Computed values

HSE06 run on Bi1 Cs1 Li6 O6 (R-3m) finished: calculated Eg^dir = 3.32 eV, calculated energy gap including spin-orbit interaction = 3.26 eV, calculated lowest direct energy gap with spin–orbit effects = 3.37 eV
HSE06+D3 run on Ca1 Ge2 Hf1 Se6 (R3) finished: calculated Eg^dir = 2.06 eV, calculated energy gap including spin-orbit interaction = 2.01 eV, density = 5.59 g/cm^3, E_hull (compound itself excluded from the hull) = 49 meV atom⁻¹